Computed values

Calculations on K4 O12 Pa1 U3 (Im-3m) with r2SCAN+U yield a magnitude of ms(U) with SOC of 0.86 μB. Calculations on F8 Mo1 Na1 Sn2 (P-1) with r2SCAN+U yield a magnitude of ms(Mo) with SOC of 1.74 μB and a net spin moment with SOC of 3.00 μB per formula unit. Calculations on Cl8 Na1 Pu2 (P-1) with r2SCAN+U yield a magnitude of ms(Pu) with SOC of 4.07 μB and a net spin moment with SOC of 8.68 μB per formula unit. Calculations on Ag1 Cs3 F9 Hg2 (P-3m1) with DFT (r2SCAN) yield a magnitude of ms(Ag) with SOC of 0.46 μB. With DFT (r2SCAN), we obtain for Au1 In3 Na3 O8 (C2/m) a magnitude of ms(Au) with SOC of 0.30 μB. With r2SCAN+rVV10, we obtain for Rb2TlPuCl6 (P21/c) a magnitude of ms(Pu) with SOC of 4.53 μB and a net spin moment with SOC of 4.85 μB per formula unit. With DFT (r2SCAN), we obtain for Cs1 Ni1 Pu2 S4 (Cmcm) a magnitude of ms(Ni) with SOC of 0.84 μB, a magnitude of ms(Pu) with SOC of 4.53 μB and a net spin moment with SOC of 8.72 μB per formula unit. With DFT (r2SCAN), we obtain for NiRhPt (I4mm) a magnitude of ms(Ni) with SOC of 1.03 μB, a magnitude of ms(Rh) with SOC of 0.92 μB, a magnitude of ms(Pt) with SOC of 0.32 μB and a net spin moment with SOC of 2.17 μB per formula unit. With DFT (r2SCAN), we obtain for Fe3 Pd3 Pt2 (Cmmm) a magnitude of ms(Pd) with SOC of 0.38 μB, a magnitude of ms(Pt) with SOC of 0.45 μB and a net spin moment with SOC of 11.80 μB per formula unit. Calculations on Ir1 Mg1 O6 Ru1 (P-31c) with DFT (r2SCAN) yield a magnitude of ms(Ru) with SOC of 1.09 μB, a magnitude of ms(Ir) with SOC of 0.36 μB and a net spin moment with SOC of 1.13 μB per formula unit. With DFT (r2SCAN), we obtain for Cr2 O8 Ta1 Zr1 (Cmmm) a magnitude of ms(Cr) with SOC of 2.15 μB and a net spin moment with SOC of 5.00 μB per formula unit. Calculations on Eu1 Ga1 O6 Te1 (P-31c) with DFT (r2SCAN) yield a magnitude of ms(Eu) with SOC of 5.95 μB and a net spin moment with SOC of 5.98 μB per formula unit. With DFT (r2SCAN), we obtain for Cu1 Ni1 Pt2 (R-3m) a magnitude of ms(Ni) with SOC of 1.02 μB, a magnitude of ms(Pt) with SOC of 0.15 μB and a net spin moment with SOC of 1.25 μB per formula unit. With r2SCAN+rVV10, we obtain for Ca1 Li2 Te4 U1 (P2/m) a magnitude of ms(U) with SOC of 2.06 μB. Calculations on Cl5 O2 Pu2 (Cmmm) with r2SCAN+U yield a magnitude of ms(Pu) with SOC of 3.00 μB, a magnitude of ms(O) with SOC of 0.19 μB and a net spin moment with SOC of 6.74 μB per formula unit. With DFT (r2SCAN), we obtain for Ca2GdTaO6 (Pc) a magnitude of ms(Gd) with SOC of 6.82 μB and a net spin moment with SOC of 6.97 μB per formula unit. With DFT (r2SCAN), we obtain for Ce2 In8 Pt1 (P4/mmm) a magnitude of ms(Ce) with SOC of 0.96 μB. With DFT (r2SCAN), we obtain for Ce2 Li3 Np1 S6 (C2/m) a magnitude of ms(Ce) with SOC of 0.99 μB and a magnitude of ms(Np) with SOC of 3.45 μB. Calculations on In1 Ir1 O4 (P2/c) with DFT (r2SCAN) yield a magnitude of ms(Ir) with SOC of 0.58 μB. With r2SCAN+rVV10, we obtain for Cs1 O2 Pt1 (Cmcm) a magnitude of ms(Pt) with SOC of 0.24 μB and a magnitude of ms(O) with SOC of 0.19 μB. Calculations on KMnPuBr6 (P-31c) with r2SCAN+U+rVV10 yield a magnitude of ms(Mn) with SOC of 4.56 μB and a magnitude of ms(Pu) with SOC of 4.63 μB. Calculations on Br6 Cs1 W1 (C2/c) with r2SCAN+U+rVV10 yield a magnitude of ms(W) with SOC of 0.74 μB. Calculations on Tl2MnCl3F (Immm) with r2SCAN+U+rVV10 yield a magnitude of ms(Mn) with SOC of 4.11 μB. With DFT (r2SCAN), we obtain for B6 Cr1 Hf2 (P6/mmm) a magnitude of ms(Cr) with SOC of 2.32 μB and a net spin moment with SOC of 2.25 μB per formula unit.